LDA run on Ba3Bi2SSr in Immm finished: unit cell volume (Z = 2) = 556.8 Å³
r2SCAN+rVV10 run on As2Mg4PRb in P4/mmm finished: unit cell volume (Z = 1) = 199.8 Å³, volume per atom = 24.98 Å³
r2SCAN run on B2Mg2Rh5Zn in P4/mbm finished: unit cell volume = 253.0 Å³, number of formula units Z = 2
HSE06 run on lithium orthotantalate in P2/c finished: unit cell volume (Z = 6) = 447.4 Å³
optPBE-vdW run on Sr4FeCo3N8 in Cm finished: unit cell volume = 453.9 Å³, number of formula units Z = 2, volume per atom = 14.18 Å³
r2SCAN run on Ti2RuNiBi2 in I-42d finished: unit cell volume = 464.8 Å³, number of atoms in the cell = 24
PBEsol run on CdO4WZn in Pmc21 finished: unit cell volume = 162.5 Å³, number of atoms in the cell = 14
MACE-MPA-0 (machine-learned potential) run on Ag3CoCu2Sn2 in R3m finished: unit cell volume (hexagonal axes) = 405.5 Å³, number of atoms in the cell = 24, volume per atom = 16.90 Å³
r2SCAN0 run on α-calcium hydride finished: unit cell volume = 141.5 Å³, number of formula units Z = 4
SevenNet-l3i5 (machine-learned potential) run on MgO6Sc2Zn2 in R3m finished: unit cell volume (hexagonal axes) = 414.4 Å³, number of atoms in the cell = 33
r2SCAN+rVV10 run on GeIn4O14Si3 in Pm finished: unit cell volume = 260.5 Å³, number of atoms in the cell = 22
WC run on Al2LiPt in Fm-3m finished: unit cell volume (Z = 4) = 222.8 Å³